{"compound": "hexagonal TaCrAlC(11-20)", "space_group": "P-6m2, No. 187", "system": "thickness t = 6.0 Å", "method": "HSE", "computed energy gap [eV]": 0.00}
{"compound": "orthorhombic CuGeON", "space_group": "Pmc2₁, No. 26", "method": "r²SCAN", "powder d_eff [pm/V]": 3.96, "largest nonlinear optical coefficient d with fundamental and second harmonic polarised in the same direction [pm/V]": 8.19, "nonlinear optical Miller delta δM [pm/V]": 0.056}
{"compound": "GeNbSi2C3Sn", "space_group": "Cm", "method": "GGA-PBEsol", "wavenumber of the lowest-lying optical phonon at the Brillouin zone centre (negative if imaginary) [1/cm]": 117.7}
{"compound": "trigonal ordered Ga₀.₅Al₀.₅N", "space_group": "P3m1, No. 156", "method": "HSE", "computed minimum direct band gap [eV]": 4.21, "computed energy gap including spin-orbit interaction [eV]": 4.20}
{"compound": "monoclinic YMg₁₁Pd", "space_group": "C2/m, No. 12", "method": "r²SCAN", "single-crystal elastic constant C44 [GPa]": 41.8, "single-crystal elastic constant C55 [GPa]": 29.9, "single-crystal elastic constant C66 [GPa]": 23.3, "single-crystal elastic constant C15 [GPa]": 2.8, "single-crystal elastic constant C25 [GPa]": -4.9, "single-crystal elastic constant C35 [GPa]": -0.4}
{"compound": "orthorhombic La₂Ni₄Ga₅", "space_group": "Fmmm, No. 69", "method": "r²SCAN", "unscreened free-carrier plasma energy ħω_p [eV]": 3.53, "smallest principal Drude plasma energy ħω_p [eV]": 2.80, "lowest plasmon excitation energy [eV]": 13.95, "solar absorptance αs (opaque) [%]": 44, "T_lum (film thickness 10 nm) [%]": 27, "spectral width of the indefinite-permittivity range [eV]": 0.00}
{"compound": "monoclinic Y₄GeTe₄", "space_group": "C2/m, No. 12", "method": "r2SCAN+rVV10", "DOS-weighted average phonon frequency ωav [1/cm]": 123, "Debye temperature from the first moment of the phonon density of states [K]": 235, "largest phonon band gap [1/cm]": 0, "ZPE [meV/atom]": 22.8, "specific heat at constant volume at 298 K [J/(g K)]": 0.232}
{"compound": "tetragonal Cu₃Ag", "space_group": "P4/nmm, No. 129", "method": "r²SCAN", "Cu 3d contribution to N(EF) in states per eV per Cu atom": 0.098, "Ag 4d contribution to N(EF) in states per eV per Ag atom": 0.043}
{"compound": "tetragonal HfZrPd", "space_group": "P4/mmm, No. 123", "method": "r²SCAN", "DOS at EF [per eV per atom]": 0.57}
{"compound": "rhombohedral Au₄Zn₃", "space_group": "R-3, No. 148", "method": "r²SCAN", "computed energy gap including spin-orbit interaction [eV]": 0.00}
{"compound": "monoclinic BaSrTiS₄", "space_group": "P2₁/m, No. 11", "system": "missing S atom, 2e position (0.92, 0.25, 0.64), grown under conditions most conducive to this defect", "method": "r2SCAN+rVV10 with HSE06 band edges", "remark": "further charges may be stable", "defect formation energy ΔHD,q (q = +2, EF = EV) [eV]": -1.99, "defect formation energy ΔHD,q (q = +1, EF = EV) [eV]": 0.31, "defect formation energy ΔHD,q (q = 0, EF = EV) [eV]": 3.41}
{"compound": "Zr48CrSi15", "space_group": "P1", "system": "dilute Cr solute", "method": "r²SCAN", "remark": "with the Cr on Zr", "impurity solution enthalpy [eV]": 0.93, "dopant solution energy at the solubility limit [eV]": 0.93, "solute misfit volume ΔV [Å³]": -6.6, "vacancy–solute binding energy Eb [eV]": 0.35}
{"compound": "tetragonal Zr₂Pd₂InSb", "space_group": "I-42d, No. 122", "system": "electrons as charge carriers", "method": "HSE06 + SOC", "S (300 K, doping 1e+18 cm⁻³) [uV/K]": -539, "S (300 K, doping 1e+19 cm⁻³) [uV/K]": -343, "S (300 K, doping 1e+20 cm⁻³) [uV/K]": -160, "S (300 K, doping 1e+21 cm⁻³) [uV/K]": -37}
{"compound": "cubic Zr₆IrSn", "space_group": "Pm-3, No. 200", "method": "r²SCAN", "unscreened plasma frequency [eV]": 3.12, "vF,rms [×10⁵ m/s]": 2.51, "interconnect figure of merit ρλ [×10⁻¹⁶ Ω m²]": 14.1, "spin polarisation of the current [%]": 2}
{"compound": "Ti₃InN(110)/TaAs₂(20-1)", "method": "r2SCAN+rVV10", "work of separation (WoS) [J m⁻²]": 3.77, "closest atomic contact across the interface [Å]": 2.41, "V_CPD [eV]": -1.60}
{"compound": "tetragonal Cu₄TiTe₄(001)", "space_group": "I-42m, No. 121", "system": "top layer Cu, then 2 Te, from the bulk band edges", "method": "r²SCAN", "CBM depth below vacuum [eV]": 3.22}
{"compound": "tetragonal Ca₂Ni₃GaAs₄", "space_group": "P-4m2, No. 115", "method": "r²SCAN", "reflectance at 450 nm [%]": 41, "reflectance at 550 nm [%]": 35, "reflectance at 633 nm [%]": 44, "reflectance at 650 nm [%]": 46}
{"compound": "Ti5TaIr2", "space_group": "P-4m2", "method": "r²SCAN", "d ln M/d ln V": 2.02, "hydrostatic bulk modulus [GPa]": 191}
{"compound": "Ge", "system": "based on the r2SCAN crystal structure", "method": "QSGW", "computed energy gap [eV]": 0.97}
{"compound": "a-Fe₇₉P₂₁", "method": "r²SCAN", "remark": "a learned potential made the glass", "mass density (ρ) [g cm⁻³]": 7.11}
{"compound": "tetragonal Sr₂Au₃Ga₄Sb", "space_group": "P-4m2, No. 115", "system": "Sb-121 Mossbauer data", "method": "r²SCAN", "Sb Mössbauer isomer shift with respect to InSb [mm/s]": -1.72, "quadrupole coupling eQV_zz at the Sb site [mm/s]": 9.62, "Vzz(Sb) [×10²¹ V/m²]": -21.9, "antimony electric field gradient (EFG) asymmetry parameter": 0.00}
{"compound": "BaInSn", "space_group": "P63/mmc", "method": "r²SCAN", "interband contribution to ε2 at 0.5 eV": 4.5, "interband contribution to ε2 at 0.75 eV": 11, "interband contribution to ε2 at 1 eV": 25, "interband contribution to ε2 at 1.25 eV": 23, "interband contribution to ε2 at 1.5 eV": 23, "interband contribution to ε2 at 2 eV": 24}
{"compound": "tetragonal LaAg₂BiO₂Se₂", "space_group": "P4mm, No. 99", "method": "r²SCAN", "high-frequency dielectric constant": 8.98, "index of refraction (n)": 3.00, "optical birefringence": 0.195, "normal-incidence reflectivity from ε∞": 0.250, "optical polarizability [Å³ per formula unit]": 27.2, "highest polar LO phonon frequency [1/cm]": 499}
{"compound": "orthorhombic NiSiTe", "space_group": "Pca2₁, No. 29", "system": "hole carriers", "method": "HSE06 + SOC", "maximum power factor divided by relaxation time at 300 K [×10¹⁰ W/(m K² s)]": 19, "maximum power factor divided by relaxation time at 600 K [×10¹⁰ W/(m K² s)]": 52, "maximum power factor divided by relaxation time at 900 K [×10¹⁰ W/(m K² s)]": 72}